{"formula": "Ti2FeRhSb2", "sg": "R3m", "xc": "DFT (r2SCAN)", "total magnetic moment per formula unit [μB]": 0.00}
{"formula": "FeTi2NbO8", "sg": "Amm2", "xc": "r2SCAN+U", "total magnetic moment per formula unit [μB]": 0.00}
{"formula": "Cu2Nb3O10", "sg": "P21/c", "xc": "DFT (r2SCAN)", "total magnetic moment per formula unit [μB]": 3.0}
{"formula": "La2ScAgO", "sg": "P4/mmm", "xc": "DFT (r2SCAN)", "total magnetic moment per formula unit [μB]": 0.77}
{"formula": "BaCr2Te4", "sg": "Pmmn", "xc": "DFT (r2SCAN)", "remark": "the magnetic order is undecided", "total magnetic moment per formula unit [μB]": 0.00}
{"formula": "CuCdGaS3", "sg": "Cm", "xc": "DFT (r2SCAN)", "total magnetic moment per formula unit [μB]": 0.00}
{"formula": "CsK2Ni2F9", "sg": "P63/mmc", "xc": "DFT (r2SCAN)", "remark": "another spin order may be lower", "total magnetic moment per formula unit [μB]": 2.00}
{"formula": "cubic Laves phase ScNi2", "xc": "HSEsol", "total magnetic moment per formula unit [μB]": 0.08}